Simulation summary

1. Ni(SeO3)2 (P2_1/c, #14): r²SCAN+U shifted to the HSE06 gap refractive index at 589 nm (at 24° from c) 2.60, refractive index at 589 nm (along b) 2.62, refractive index at 589 nm (at 11° from a) 2.87
2. C14 Laves phase TiFe2 (P6_3/mmc, #194): DFT (r2SCAN) elastic constant (C11) 278 GPa, elastic constant (C12) 87.4 GPa, elastic constant (C13) 74.8 GPa, elastic constant (C33) 286 GPa, elastic constant (C44) 71.3 GPa
3. SnH8 (I-4m2, #119), at 1 GPa: GW (G0W0 from HSE06) computed smallest direct gap 8.770 eV
4. Ba2Au15In2 (R-3m, #166): DFT (r2SCAN) mean Bader charge (Ba) 1.39 e, mean Bader charge (Au) -0.26 e, mean Bader charge (In) 0.55 e